Computed values

r2SCAN with HSE06 band edges run on Si (001)/Sc3CoC4 interface (remark: this method failed its lab check) finished: Schottky barrier height for electrons = 0.24 eV, Schottky barrier height for holes = 0.88 eV
r²SCAN run on Ni_Ti substitutional defect at the Ti3SiC2(0001)//4H-SiC(0001) interface, areal density 3.05 × 10¹⁴ cm⁻² (remark: the cell has a built-in field; an idealized interface; this method failed its lab check on Si and Ge) finished: electron Schottky barrier height = 0.95 eV, φ_B,p = 1.65 eV
r2SCAN+rVV10 with HSE06 band edges run on fcc Au (110)/chalcopyrite CuAlTe2 (110) (remark: this method failed a lab check: a barrier's change between two metals on one substrate) finished: Schottky barrier height for electrons = 1.49 eV, Schottky barrier height for holes = 0.624 eV
r2SCAN with HSE06 band edges run on Si (111)/C49-TiSi2 interface, with interfacial Er (remark: this method failed its lab check; 4f levels left out) finished: Schottky barrier height for electrons = 0.33 eV, Schottky barrier height for holes = 0.79 eV
r2SCAN+rVV10 with HSE06 band edges run on C49 ZrSi2 (010)/skutterudite IrAs3 (100) (remark: this method failed a lab check: a barrier's change between two metals on one substrate) finished: Schottky barrier height for electrons = 1.04 eV, Schottky barrier height for holes = -0.31 eV
r2SCAN+rVV10 with HSE06 band edges run on Cu3Au (111) on an orthorhombic perovskite-structured CaTiO3 (100) substrate finished: Schottky barrier height for electrons = 0.27 eV
r2SCAN+rVV10 with HSE06 band edges run on I4/mcm CuAl2(110) on I4/mmm Ba2SnO4(001) (remark: this method failed a lab check: a barrier's change between two metals on one substrate) finished: Schottky barrier height for electrons = 0.66 eV, Schottky barrier height for holes = 3.77 eV
r2SCAN+rVV10 with HSE06 band edges run on B2 ErMg (110)/cubic AlSb (110) (remark: this method failed a lab check: a barrier's change between two metals on one substrate; 4f levels left out) finished: Schottky barrier height for electrons = 0.808 eV, Schottky barrier height for holes = 0.747 eV
r2SCAN+rVV10 with HSE06 band edges run on cubic TiN (100)/tetragonal CuBSe2 (110) (remark: this method failed a lab check: a barrier's change between two metals on one substrate) finished: Schottky barrier height for electrons = 0.819 eV, Schottky barrier height for holes = 1.53 eV
r2SCAN with HSE06 band edges run on Si (001)/TaSi2 interface, with interfacial W (remark: this method failed its lab check) finished: Schottky barrier height for electrons = 0.70 eV, Schottky barrier height for holes = 0.42 eV
r2SCAN+rVV10 with HSE06 band edges run on Fm-3m Au(111) on I-42m Cu2HgGeS4(110) (remark: this method failed a lab check: a barrier's change between two metals on one substrate) finished: Schottky barrier height for electrons = 0.618 eV, Schottky barrier height for holes = 0.465 eV
r2SCAN with HSE06 band edges run on Be on GaAs(001) (remark: this method failed a lab check: a barrier's change between two contacts on one III–V crystal; this method failed a lab check: a barrier's change between two nitrides or other such compounds on Si or Ge) finished: Schottky barrier height for electrons = 0.53 eV, Schottky barrier height for holes = 0.70 eV [experimental value: Be on GaAs: Schottky barrier for electrons 0.81 eV (298 K, vacuum-cleaved surface, photoresponse)]
r2SCAN+rVV10 with HSE06 band edges run on W (110) on a SiO2 (001) (α-cristobalite type) substrate finished: Schottky barrier height for electrons = 3.19 eV [experimental value: W on SiO2 (amorphous): Schottky barrier for electrons 3.6 eV (film)]
r2SCAN with HSE06 band edges run on ZnO (000-1)/PdGe interface (remark: this method failed its lab check) finished: Schottky barrier height for electrons = 0.34 eV, Schottky barrier height for holes = 2.16 eV
r2SCAN+rVV10 with HSE06 band edges run on Im-3m W(110) on I-42d CuInSe2(101) (remark: this method failed a lab check: a barrier's change between two metals on one substrate) finished: Schottky barrier height for electrons = 8.37e-05 eV, Schottky barrier height for holes = 0.741 eV
r2SCAN with HSE06 band edges run on AlP (110)/Ni interface (remark: this method failed a lab check: a barrier's change between two contacts on one III–V crystal; this method failed a lab check: a barrier's change between two nitrides or other such compounds on Si or Ge) finished: Schottky barrier height for electrons = 0.75 eV, Schottky barrier height for holes = 1.51 eV
r2SCAN with HSE06 band edges run on diamond (110)/Zr3Ga2 interface (remark: this method failed its lab check) finished: Schottky barrier height for electrons = 4.24 eV, Schottky barrier height for holes = 1.05 eV
r2SCAN+rVV10 with HSE06 band edges run on orthorhombic PtGe (001)/hexagonal Si3N4 (10-10) (remark: this method failed a lab check: a barrier's change between two metals on one substrate) finished: Schottky barrier height for electrons = 3.98 eV, Schottky barrier height for holes = 1.81 eV
r2SCAN+rVV10 with HSE06 band edges run on hexagonal AuSn (10-11)/cubic AlAs (110) (remark: this method failed a lab check: a barrier's change between two metals on one substrate) finished: Schottky barrier height for electrons = 1.01 eV, Schottky barrier height for holes = 0.97 eV
r2SCAN+rVV10 with HSE06 band edges run on tetragonal WSi2 (001)/tetragonal Ba4Sb2O (001) (remark: this method failed a lab check: a barrier's change between two metals on one substrate) finished: Schottky barrier height for electrons = 0.30 eV, Schottky barrier height for holes = 0.66 eV
r2SCAN+rVV10 with HSE06 band edges run on hexagonal LiPd (10-10)/half-Heusler TaRuSb (110) (remark: this method failed a lab check: a barrier's change between two metals on one substrate) finished: Schottky barrier height for electrons = 0.76 eV, Schottky barrier height for holes = 0.49 eV
r2SCAN with HSE06 band edges run on Si (001)/Nb5Si3 interface, with interfacial W (remark: this method failed its lab check) finished: Schottky barrier height for electrons = 0.47 eV, Schottky barrier height for holes = 0.65 eV
r2SCAN with HSE06 band edges run on AlN (000-1)/Pt interface (remark: this method failed its lab check) finished: Schottky barrier height for electrons = 3.54 eV, Schottky barrier height for holes = 2.06 eV [experimental value: Pt on AlN: Schottky barrier for electrons 0.9 eV (film, 293 K, apparent barrier, ideality factor 5.5, Si-doped n-type, 2 nm GaN cap, forward I-V)]
r2SCAN+rVV10 with HSE06 band edges run on orthorhombic Co2Si (001)/rhombohedral RbSmO2 (0001) (remark: this method failed a lab check: a barrier's change between two metals on one substrate; 4f levels left out) finished: Schottky barrier height for electrons = 4.21 eV, Schottky barrier height for holes = 0.673 eV
r2SCAN+rVV10 with HSE06 band edges run on Ag (111) on a Sr-terminated orthorhombic perovskite-structured SrHfO3 (101) substrate finished: Schottky barrier height for electrons = 3.07 eV
r2SCAN with HSE06 band edges run on InAlP2 (001)/Ni2Ga3 interface (remark: this method failed its lab check) finished: Schottky barrier height for electrons = 0.98 eV, Schottky barrier height for holes = 1.25 eV
r2SCAN+rVV10 with HSE06 band edges run on bcc Mo (100)/chalcopyrite CuAlTe2 (001) (remark: this method failed a lab check: a barrier's change between two metals on one substrate) finished: Schottky barrier height for electrons = 1.79 eV, Schottky barrier height for holes = 0.32 eV
r2SCAN with HSE06 band edges run on Si (110)/ScB12 interface (remark: this method failed its lab check) finished: Schottky barrier height for electrons = 0.47 eV, Schottky barrier height for holes = 0.65 eV
r2SCAN+rVV10 with HSE06 band edges run on orthorhombic HfSi2 (021)/hexagonal CaAgP (10-10) (remark: this method failed a lab check: a barrier's change between two metals on one substrate) finished: Schottky barrier height for electrons = -0.129 eV, Schottky barrier height for holes = 0.271 eV
r2SCAN+rVV10 with HSE06 band edges run on W(110) on BaF2(111) (fluorite structure) finished: Schottky barrier height for electrons = 3.53 eV
r2SCAN with hybrid band edges run on Al0.5Y0.5O0.91N0.39–GaN interface (remark: a learned potential made the glass; this method failed a lab check: barrier for electrons) finished: electron barrier height = 1.515 eV
r2SCAN+rVV10 with HSE06 band edges run on monoclinic Nb6C5 (11-1)/half-Heusler LiAlGe (110) (remark: this method failed a lab check: a barrier's change between two metals on one substrate) finished: Schottky barrier height for electrons = 0.312 eV, Schottky barrier height for holes = 0.0131 eV